Simulation summary

We ran r2SCAN+rVV10 with HSE06 band edges on As at the Se position in monoclinic Sr2Si2Se5 [P21/c] (Wyckoff 4e, fractional coordinates (0.09, 0.08, 0.94), defect formation energy minimized over allowed chemical potentials) and found that its formation energy with Fermi level at valence band top (charge +1) is 0.13 eV, its formation energy with Fermi level at valence band top (charge 0) is 1.05 eV and its formation energy with Fermi level at valence band top (charge -1) is 1.99 eV. When Zr at the Nd position in monoclinic sodium neodymium scandium telluride Na3NdSc2Te6 [C2/m] (growth conditions giving the lowest defect formation energy) is calculated with r2SCAN+rVV10 with HSE06 band edges, the formation energy with Fermi level at valence band top (charge +1) is -0.93 eV, the formation energy with Fermi level at valence band top (charge 0) is 0.09 eV and the formation energy with Fermi level at valence band top (charge -1) is 1.48 eV. When Si vacancy in Cu2MgSiSe2S2 [Fmm2] (in the growth that favours it most) is calculated with r2SCAN with HSE06 band edges, the formation energy with Fermi level at valence band top (charge -4) is 9.79 eV. We ran r2SCAN+rVV10 with HSE06 band edges on H at an interstitial site in monoclinic barium silver scandium selenide BaAgScSe3 [P21/m] (growth conditions giving the lowest defect formation energy) and found that its formation energy with Fermi level at valence band top (charge +1) is 1.00 eV, its formation energy with Fermi level at valence band top (charge 0) is 2.03 eV and its formation energy with Fermi level at valence band top (charge -1) is 2.60 eV. When the S vacancy in orthorhombic Cu2ZnSiS4 [Pmn21] (4b position, fractional coordinates 0.24, 0.83, 0.87, optimal growth conditions for forming the defect) is calculated with r2SCAN with HSE06 band edges (remark: further charges may be stable), the formation energy with Fermi level at valence band top (charge +2) is 1.50 eV, the formation energy with Fermi level at valence band top (charge +1) is 2.33 eV, the formation energy with Fermi level at valence band top (charge 0) is 2.34 eV, the formation energy with Fermi level at valence band top (charge -1) is 3.88 eV and the formation energy with Fermi level at valence band top (charge -2) is 5.92 eV. When a S antisite on the In site in monoclinic bismuth indium sulfide Bi3In5S12 [C2/m] (Wyckoff 2a (0, 0, 0), at the chemical potential limit that most favors the defect) is calculated with r2SCAN with HSE06 band edges, the formation energy with Fermi level at valence band top (charge +1) is 0.77 eV, the formation energy with Fermi level at valence band top (charge 0) is 1.52 eV and the formation energy with Fermi level at valence band top (charge -1) is 2.30 eV. We ran r2SCAN with HSE06 band edges on Dy at the Bi position in rhombohedral silver bismuth sulfide AgBiS2 [R-3m] (growth conditions giving the lowest defect formation energy) and found that its formation energy with Fermi level at valence band top (charge 0) is 0.22 eV. We ran r2SCAN with HSE06 band edges on Ho at the Al position in tetragonal Al2GeSe [I-42d] (growth conditions giving the lowest defect formation energy) and found that its formation energy with Fermi level at valence band top (charge +2) is 1.44 eV, its formation energy with Fermi level at valence band top (charge +1) is 1.79 eV, its formation energy with Fermi level at valence band top (charge 0) is 2.16 eV, its formation energy with Fermi level at valence band top (charge -1) is 4.29 eV and its formation energy with Fermi level at valence band top (charge -2) is 6.65 eV.